Simulation summary

| Compound | Symmetry | Method | Remark | Result |
|---|---|---|---|---|
| Ag1 Al1 Zr1 | I4mm, no. 107 | LDA | - | volume of the conventional unit cell 103.3 Å³; number of atoms in the cell 6 |
| Be3MnAu3Ag | R3 | PBEsol | - | volume of the conventional unit cell (hexagonal axes, 24 atoms) 322.6 Å³; volume per atom 13.44 Å³ |
| Al1 Cu2 Ga1 O4 | P-3m1, no. 164 | PBEsol | - | volume of the conventional unit cell 83.47 Å³; number of formula units Z 1 |
| Cd1 Co1 O2 | P-4m2, no. 115 | SevenNet-l3i5 (machine-learned potential) | not the ground state | volume of the conventional unit cell 57.82 Å³; number of formula units Z 1; volume per atom 14.46 Å³ |
| Hf1 O6 Sr2 Ti1 | P2_1/c, no. 14 | r2SCAN | - | volume of the conventional unit cell 255.6 Å³; number of formula units Z 2 |
| As1 Na1 P5 Pd3 | C2/c, no. 15 | r2SCAN | - | volume of the conventional unit cell (Z = 8) 1404 Å³; volume per atom 17.55 Å³ |
| Nb4Mo3Ru | Pmmm | r2SCAN | - | volume of the conventional unit cell (Z = 1) 131.8 Å³ |
| Cd1 O3 Zn2 | P3m1, no. 156 | SevenNet-0 (machine-learned potential) | - | volume of the conventional unit cell (Z = 2) 166.1 Å³ |
| Co1 Ni1 Rh2 | I-4m2, no. 119 | r2SCAN | - | volume of the conventional unit cell (Z = 2) 101.0 Å³ |
| Cu5Zn2Al2 | C2/m | r2SCAN | - | volume of the conventional unit cell 225.0 Å³; number of formula units Z 2 |
| Ba2 Ca1 Hf3 O9 | P4/mmm, no. 123 | PBE | - | volume of the conventional unit cell 217.2 Å³; number of formula units Z 1; volume per atom 14.48 Å³ |
| Cu1 La1 Pt1 Y1 | Amm2, no. 38 | optPBE-vdW | - | volume of the conventional unit cell 191.5 Å³; number of formula units Z 2 |
| F6 Mn1 Pb1 | P4/mmm, no. 123 | PBE+D3(BJ) | - | volume of the conventional unit cell 150.2 Å³; number of formula units Z 1 |
| Pt2TeSe3 | Pmc21 | PET-OMAD-S (machine-learned potential) | - | volume of the conventional unit cell (12 atoms) 252.3 Å³ |
| ErNiSn | Pnma | r2SCAN | - | volume of the conventional unit cell (12 atoms) 236.4 Å³ |
| Ag2 Ga1 Lu1 S4 | I-4, no. 82 | PBEsol | - | volume of the conventional unit cell (16 atoms) 364.9 Å³; volume per atom 22.81 Å³ |